DFT results

At the DFT-PBEsol level, hcp elemental magnesium shows a ρλ along the c-axis of 8.736 10⁻¹⁶ Ω m².